Computed values

PET-OMat-S (machine-learned potential) run on Al3Ni2V (P4/mmm) finished: lowest optical phonon at the zone centre (negative if imaginary) = 136.9 cm⁻¹
PET-OMat-S (machine-learned potential) run on α-VSr2O4, +3% biaxial strain in the (001) plane finished: lowest optical phonon at the zone centre (negative if imaginary) = 22.33 cm⁻¹
DFT (r2SCAN) run on ZnNiNa2O4 (P2/m), -1.2% uniaxial strain along [100] finished: lowest optical phonon at the zone centre (negative if imaginary) = 149.8 cm⁻¹
DFT (r2SCAN) run on Sr4GeSeI2 (P2/m), on the lattice of Sr4GeTeI2 finished: lowest optical phonon at the zone centre (negative if imaginary) = 36.49 cm⁻¹
HSEsol run on BiGa2Ir4Nb4Sb (I-4) finished: lowest optical phonon at the zone centre (negative if imaginary) = 97.18 cm⁻¹
r2SCAN+D3(BJ) run on In2Ga2S3Se (P3m1), at 3 GPa finished: lowest optical phonon at the zone centre (negative if imaginary) = 29.73 cm⁻¹
PET-OMAD-S (machine-learned potential) run on Ga2Os2LaC (P4/mmm) finished: lowest optical phonon at the zone centre (negative if imaginary) = -76.57 cm⁻¹
DFT (r2SCAN) run on MoTl2O2S2 (C2/c), on the lattice of K2MoO2S2 finished: lowest optical phonon at the zone centre (negative if imaginary) = 22.25 cm⁻¹
hybrid DFT (HSE06) run on W5Ta (Cmmm) finished: lowest optical phonon at the zone centre (negative if imaginary) = 156.4 cm⁻¹
SevenNet-0 (machine-learned potential) run on PtNiGeSi (Pmm2) finished: lowest optical phonon at the zone centre (negative if imaginary) = 98.09 cm⁻¹
rVV10 run on GaGeTe (C2/m), +0.75% uniaxial strain along [100] (remark: doubtful: it relaxed to a cell whose proportions differ from the given one's by over 8%) finished: lowest optical phonon at the zone centre (negative if imaginary) = 38.26 cm⁻¹
DFT-PBEsol run on Zn2Mg4S3Se3 (P3m1) finished: lowest optical phonon at the zone centre (negative if imaginary) = 28.70 cm⁻¹, mean electronic relative permittivity = 5.168, long-wavelength refractive index (mean over directions) = 2.273